| Formula | Space group | Theory | Remark | Result |
|---|---|---|---|---|
| zinc-blende GaSb | F-43m | PBE | - | cell volume V 239.5 Å³; number of formula units Z 4 |
| CaB2F8 | C2/m | rev-vdW-DF2 | - | cell volume V 272.7 Å³; number of formula units Z 2 |
| ordered Zn<sub>0.75</sub>Cd<sub>0.25</sub>O | Pm-3m, no. 221 | optB88-vdW | - | cell volume V (8 atoms) 87.83 Å³ |
| ScVAl2Sb2 | F222 | MACE-MPA-0 (machine-learned potential) | - | cell volume V (24 atoms) 471.8 Å³; volume per atom 19.66 Å³ |
| CaB<sub>2</sub>C<sub>2</sub> | I4/mcm, no. 140 | r2SCAN | - | cell volume V (20 atoms) 212.2 Å³; volume per atom 10.61 Å³ |
| HfSiO<sub>4</sub> | P-4m2, no. 115 | MACE-MPA-0 (machine-learned potential) | - | cell volume V (Z = 1) 64.12 Å³ |
| post-perovskite Ga<sub>2</sub>O<sub>3</sub> | - | PBEsol+D3(BJ) | - | cell volume V (Z = 4) 183.9 Å³; volume per atom 9.196 Å³ |
| PtCu | Pmma, no. 51 | EAM (force field) | doubtful: it relaxed to a cell whose proportions differ from the given one's by over 8% | cell volume V 50.85 Å³; number of formula units Z 2 |
| IrLa<sub>2</sub> | Pnma, no. 62 | revTPSS | - | cell volume V 391.9 Å³; number of formula units Z 4; volume per atom 32.66 Å³ |
| Pt<sub>2</sub>SrGe<sub>2</sub> | I4/mmm, no. 139 | PBE | - | cell volume V 206.7 Å³; number of formula units Z 2 |
| GaPbNb<sub>4</sub>C<sub>2</sub> | P-6m2, no. 187 | LDA | - | cell volume V 120.3 Å³; number of formula units Z 1 |
| RbAgBi2O4 | P-3m1 | r2SCAN | - | cell volume V 148.2 Å³; number of formula units Z 1 |
| LiNaTe | Pnma, no. 62 | r2SCAN | - | cell volume V 293.0 Å³; number of formula units Z 4; volume per atom 24.42 Å³ |
| CrK<sub>2</sub>O<sub>2</sub> | P-3m1, no. 164 | PBEsol | - | cell volume V 93.48 Å³; number of atoms in the cell 5 |
| Zn<sub>5</sub>Se<sub>3</sub>STe | Cm, no. 8 | r2SCAN | - | cell volume V 462.7 Å³; number of atoms in the cell 20 |
| Mo<sub>2</sub>WTa<sub>3</sub> | Cmmm, no. 65 | EAM (force field) | - | cell volume V 200.6 Å³; number of atoms in the cell 12; volume per atom 16.72 Å³ |